Simulation summary

When manganese bismuth telluride (No. 166) is calculated with DFT (r2SCAN), the unit-cell volume (hexagonal axes) is 697.2 Å³, the number of atoms in the cell is 21 and the volume per atom is 33.20 Å³. We ran RPBE on WZ aluminum arsenide and found that its volume of the unit cell (Z = 2) is 96.46 Å³. When Cs2PaI5Cl (I4mm) is calculated with r²SCAN+rVV10, the unit cell volume (Z = 2) is 804.4 Å³. We ran DFT (r2SCAN) on YThP₂ (No. 59) and found that its conventional cell volume (8 atoms) is 193.2 Å³ and its volume per atom is 24.15 Å³. When TiTa2NbCo8 (P3m1) is calculated with DFT (PBEsol), the unit-cell volume (12 atoms) is 145.4 Å³ and the volume per atom is 12.11 Å³. When CaPbTe₂ (No. 141) is calculated with r²SCAN+rVV10, the volume of the conventional unit cell is 532.3 Å³, the number of atoms in the cell is 16 and the volume per atom is 33.27 Å³. We ran r²SCAN+rVV10 on MgSnBr₄ (No. 12) and found that its volume of the unit cell (Z = 2) is 364.4 Å³ and its volume per atom is 30.37 Å³. We ran DFT (PBEsol) on CuAgAl₂Te₄ (No. 82) and found that its unit cell volume is 453.8 Å³ and its number of formula units Z is 2. We ran DFT (r2SCAN) on pyrite-type SiN₂ and found that its volume of the unit cell (Z = 4) is 87.48 Å³ and its volume per atom is 7.290 Å³. We ran DFT (r2SCAN) on Zr₃TiN₄ (No. 166) and found that its conventional cell volume (hexagonal axes) is 274.3 Å³ and its number of formula units Z is 3. We ran optB88-vdW on alpha-calcium fluoride and found that its unit-cell volume (Z = 4) is 164.9 Å³. We ran DFT (PBE) on tetratitanium heptoxide (No. 2) and found that its conventional cell volume is 236.5 Å³, its number of atoms in the cell is 22 and its volume per atom is 10.75 Å³. We ran DFT (r2SCAN) on La3SbN (R-3m) and found that its cell volume (hexagonal axes, Z = 9) is 1182 Å³. When GaAlP2 (P-4m2) is calculated with DFT (r2SCAN), the conventional cell volume is 81.67 Å³ and the number of formula units Z is 1. We ran r²SCAN+rVV10 on BiAsTeSe₂ (No. 160) and found that its unit cell volume (hexagonal axes, Z = 3) is 416.6 Å³ and its volume per atom is 27.77 Å³. We ran r²SCAN+rVV10 on C₁₄H₁₂CuN₄O₄ (No. 14) and found that its unit cell volume is 662.9 Å³, its number of formula units Z is 2 and its volume per atom is 9.470 Å³. When La₈SbPTe₆ (No. 12) is calculated with DFT (r2SCAN), the unit cell volume (Z = 2) is 1074 Å³. When Cd₂HgZnTe₄ (No. 6) is calculated with Stillinger-Weber (force field), the conventional cell volume is 259.4 Å³ and the number of formula units Z is 1. When Ta₅W₂C₇ (No. 166) is calculated with PET-OMat-S (machine-learned potential), the unit cell volume (hexagonal axes) is 462.9 Å³ and the number of atoms in the cell is 42. When SrCu23O24 (P-1) is calculated with r²SCAN+U, the cell volume V is 520.8 Å³ and the number of atoms in the cell is 48. When Ag₃PtAu₂ (No. 5) is calculated with EAM (force field), the volume of the unit cell is 194.5 Å³, the number of atoms in the cell is 12 and the volume per atom is 16.21 Å³. We ran PET-OMat-S (machine-learned potential) on WRu4 (I4/m) and found that its cell volume is 142.9 Å³ and its number of formula units Z is 2. We ran r²SCAN-L on YSe2 (P4/nmm) and found that its conventional cell volume (6 atoms) is 137.5 Å³. When bismuth metasilicate (No. 36) is calculated with DFT (r2SCAN), the cell volume V (Z = 4) is 446.7 Å³. We ran MACE-MPA-0 (machine-learned potential) on Hf₂TiVN₄ (No. 65) and found that its unit cell volume is 170.1 Å³ and its number of formula units Z is 2. When C18H34MgN4O14 (P-1) is calculated with r²SCAN+rVV10, the unit-cell volume (71 atoms) is 619.8 Å³ and the volume per atom is 8.730 Å³. We ran r²SCAN+D3(BJ) on SrCaPtAg (No. 5) and found that its cell volume V (8 atoms) is 206.6 Å³. When VPtGe (No. 11) is calculated with vdW-DF-cx, the cell volume is 87.39 Å³ and the number of atoms in the cell is 6. We ran DFT (PBEsol) on TbCu₄Au (No. 216) and found that its conventional cell volume (24 atoms) is 345.4 Å³. When MgHg₂MnTe₄ (No. 115) is calculated with DFT (r2SCAN), the unit cell volume is 272.7 Å³ and the number of formula units Z is 1. We ran DFT (PBEsol) on SnGeO4 (P2/c) and found that its volume of the conventional unit cell is 126.3 Å³, its number of formula units Z is 2 and its volume per atom is 10.52 Å³. When CdZnPbGeO₆ (No. 146) is calculated with MACE-MPA-0 (machine-learned potential), the unit cell volume (hexagonal axes) is 369.7 Å³ and the number of formula units Z is 3.